Simulation summary

crystal	space group	case	theory	result
cubic YPt4In	F-43m, cubic	-	r2SCAN meta-GGA	density of electronic states at εF 0.59 per eV per atom
orthorhombic CaPd3P	Aea2, orthorhombic	-	r2SCAN meta-GGA	density of electronic states at εF 0.29 per eV per atom
rhombohedral CaLa2SiO6	R-3, rhombohedral	-	DFT (PBEsol)	wavenumber of the lowest-lying optical phonon at the Brillouin zone centre (negative if imaginary) 85.79 cm^-1; ⟨ε∞⟩ 4.730; directionally averaged long-wavelength refractive index 2.175; birefringence Δn (ne − no) -0.060
trigonal Ta2NbCN2	P3m1, trigonal	(11-20) facet, 8.9 Å film	vdW-DF3-opt1	E_vac − EF 4.5 eV
tetragonal Ag2HgSiSe4	I-42m, tetragonal	electrons as charge carriers	HSE06 + spin-orbit coupling	Seebeck coefficient at 600 K and a carrier concentration of 1e+18 cm⁻³ -319 μV/K; Seebeck coefficient at 600 K and a carrier concentration of 1e+19 cm⁻³ -144 μV/K; Seebeck coefficient at 600 K and a carrier concentration of 1e+20 cm⁻³ -52 μV/K
orthorhombic LaAg10Al2	Fmmm, orthorhombic	-	r2SCAN meta-GGA	interband contribution to ε2 at 0.5 eV 112; interband contribution to ε2 at 0.75 eV 76; interband contribution to ε2 at 1 eV 52; interband contribution to ε2 at 1.25 eV 35; interband contribution to ε2 at 1.5 eV 23; interband contribution to ε2 at 2 eV 13
TaNbWCu3	Pm	-	SG4	E_form 0.2 eV/atom
rhombohedral Sc4Ni2Rh	R-3m, rhombohedral	-	r2SCAN meta-GGA	Sc 3d orbital occupancy per atom 1.9; centroid of the occupied Sc 3d PDOS (EF = 0) -1.98 eV; Ni 3d orbital occupancy per atom 8.9; centroid of the occupied Ni 3d PDOS (EF = 0) -2.20 eV; Rh 4d orbital occupancy per atom 8.4; centroid of the occupied Rh 4d PDOS (EF = 0) -2.97 eV
hexagonal Hf2BeAs2	P63/mmc, hexagonal	-	r2SCAN meta-GGA	calculated density 10.28 g/cc; signed distance to the hull of all other phases (positive above) 250 meV per atom; E_coh 5.13 eV/atom; density of states at the Fermi energy 0.27 per eV per atom
monoclinic BaPbHfTiS6	P21/m, monoclinic	-	r2SCAN meta-GGA	E_form -1.6 eV/atom
Au5Sb3	P4/mmm	121Sb Mössbauer spectrum	r2SCAN meta-GGA	mean IS (vs. InSb) -1.76 mm/s
monoclinic RbCoCrF6	C2/m, monoclinic	-	r²SCAN+U	hole effective mass at 27° from [101] 20 m0; mh* along b 27 m0